Within PET-MAD-S 1.6 (machine-learned potential), Ca2Ir2AlSi (P4mm) is found to have a bulk modulus B of 57 GPa. Within DFT (r2SCAN), CoNi2In (P4/mmm) (remark: doubtful) is found to have a bulk modulus B of 157 GPa. Within r²SCAN+rVV10, MgCdTe2 (Pm) is found to have a bulk modulus B of 24 GPa. W2Al (P-3m1) was studied in DFT (r2SCAN), where its bulk modulus B equals 243 GPa. Pt2Ag (P-3m1) was studied in DFT (r2SCAN), where its bulk modulus B equals 207 GPa. Ga4B6O15 (R3) was studied in DFT (r2SCAN), where its bulk modulus B equals 99 GPa. Within PET-OMAD-S (machine-learned potential), BeTi (Pm-3m) is found to have a bulk modulus B of 128 GPa. Within r²SCAN+rVV10, YAsTe (Pnma) is found to have a bulk modulus B of 72 GPa. Ni2IrSn (P4/mmm) was studied in DFT (r2SCAN), where its bulk modulus B equals 210 GPa. Within DFT-PBEsol, Cs2Au2Se3S (Amm2) is found to have a bulk modulus B of 22 GPa. Within DFT-PBEsol, NbTiAl (Imma) is found to have a bulk modulus B of 140 GPa. Nb3Ru4Ir (I4/mmm) was studied in SevenNet-0 (machine-learned potential), where its bulk modulus B equals 232 GPa. Within DFT (r2SCAN), TiW2Mn (P4/nmm) is found to have a bulk modulus B of 254 GPa. Ag2AuZn5 (I4/mmm) was studied in DFT (r2SCAN), where its bulk modulus B equals 112 GPa. Within r²SCAN+rVV10, HgZnSn2P4 (I-4) is found to have a bulk modulus B of 73 GPa. Ti2Ga3 (P4/m) was studied in DFT (r2SCAN), where its bulk modulus B equals 119 GPa.